DFT results

We ran r²SCAN on kravtsovite (PdAg₂S) and found that its bulk elastic modulus is 84 GPa.
We ran r²SCAN+U on Ni₂Mn₃O₈ (space group C2/m) and found that its bulk elastic modulus is 157 GPa.